A sheet of MoPBr in P63mc (3 layers) was studied in PET-MAD-S 1.6+D3(BJ) (machine-learned potential), where its cleaving energy equals 0.59 J/m². Within PBE+D3(BJ), a sheet of AuS2Sb in P4mm (1-layer slab) is found to have a cleaving energy of 0.60 J/m². Within r²SCAN+D3(BJ), a sheet of alpha-gallium(II) telluride (1-layer slab) is found to have a cleaving energy of 0.26 J/m². Within SevenNet-l3i5+D3(BJ) (machine-learned potential), a sheet of δ-GaSe in P63mc (4 layers) is found to have a cleaving energy of 0.31 J/m². A sheet of CdMoO6Te in P-421m (layer count 2) was studied in r²SCAN+D3(BJ), where its cleaving energy equals 0.56 J/m². Within LDA, a sheet of titanium(IV) sulfide in P-3m1 (layer count 2) is found to have a cleaving energy of 0.40 J/m². Within PBE+D3(BJ), a sheet of 3R-MoSSe (layer count 2) is found to have a cleaving energy of 0.62 J/m². A sheet of 4H-tin(IV) sulfide (layer count 2) was studied in PBE+D3(BJ), where its cleaving energy equals 0.33 J/m². Within PBE+D3(BJ), a sheet of SSe3W2 in P2/m (layer count 2) is found to have a cleaving energy of 0.58 J/m². Within PBE+D3(BJ), a sheet of CuC2N2S2 in P-1 (1 layer) (remark: not the ground state) is found to have a cleaving energy of 0.23 J/m². A sheet of Ga4SSeTe2 in Pm (layer count 2) was studied in PET-OMAD-S+D3(BJ) (machine-learned potential), where its cleaving energy equals 0.47 J/m². Within PET-OMat-S+D3(BJ) (machine-learned potential), a sheet of Ga2TeSe in P63mc (3 layers) is found to have a cleaving energy of 0.31 J/m². Within PBE+D3(BJ), a sheet of barium tetrafluorostannate in P4/nmm (1-layer slab) is found to have a cleaving energy of 0.27 J/m². Within PBE+D3(BJ), a sheet of HfS5SeZr in Pm (layer count 2) is found to have a cleaving energy of 0.40 J/m². A sheet of NbSe2SnTe2 in P2/m (1-layer slab) was studied in rev-vdW-DF2, where its cleaving energy equals 0.36 J/m². Within optB88-vdW, a sheet of 2H-niobium disulphide (layer count 3) is found to have a cleaving energy of 0.47 J/m². Within rVV10, a sheet of Ta3NbS8 in P-3m1 (1 layer) is found to have a cleaving energy of 0.46 J/m². Within PBE+D3(BJ), a sheet of MoS6W2 in Cm (1-layer slab) is found to have a cleaving energy of 0.54 J/m². Within PBE+D3(BJ), a sheet of MoNbS4 in Cm (layer count 2) is found to have a cleaving energy of 0.64 J/m². A sheet of 1T-hafnium diselenide (1-layer slab) was studied in PET-OMAD-S+D3(BJ) (machine-learned potential), where its cleaving energy equals 0.71 J/m². A sheet of rhombohedral molybdenum(IV) sulfide (1-layer slab) was studied in r²SCAN+rVV10, where its cleaving energy equals 0.36 J/m². Within PBE+D3(BJ), a sheet of HfPtS4 in P2/m (layer count 3) (remark: doubtful: the cells may differ in a second way, such as a distortion that only some of them made, so their differences needn't come from the stated change) is found to have a cleaving energy of 0.35 J/m². Within PBE+D3(BJ), a sheet of 2H-VS2 in P63/mmc (1 layer) is found to have a cleaving energy of 0.55 J/m². Within PET-OMAD-S+D3(BJ) (machine-learned potential), a sheet of In4TeSeS2 in Cm (1 layer) is found to have a cleaving energy of 0.46 J/m².